| Formula | Space group | Theory | Remark | Result |
|---|---|---|---|---|
| full-Heusler Ru₂TaAl | - | DFT (r2SCAN) | - | unit cell volume 232.2 Å³; number of atoms in the cell 16 |
| WRhO₄ | Cmmm, #65 | PET-OMat-S (machine-learned potential) | doubtful: it relaxed to a cell whose proportions differ from the given one's by over 8% | unit cell volume (12 atoms) 136.7 Å³ |
| PtPN₃ | Amm2, #38 | PET-OMAD-S (machine-learned potential) | - | unit cell volume (Z = 2) 159.7 Å³ |
| NbTeSe | R3m, #160 | r2SCAN+D4 | - | unit cell volume (hexagonal axes, Z = 3) 226.4 Å³ |
| CaLa2Cu2O6 | I4/mmm | PBE+D3 | - | unit cell volume (Z = 2) 280.9 Å³; volume per atom 12.77 Å³ |
| GaAl3N3P | Cm | DFT (r2SCAN) | - | unit cell volume (Z = 2) 205.7 Å³; volume per atom 12.86 Å³ |
| NbTcO₆ | R3, #146 | vdW-DF-cx | - | unit cell volume (hexagonal axes) 313.2 Å³; number of formula units Z 3 |
| FeCoNi₆B₄ | Amm2, #38 | DFT (r2SCAN) | - | unit cell volume 207.6 Å³; number of atoms in the cell 24; volume per atom 8.650 Å³ |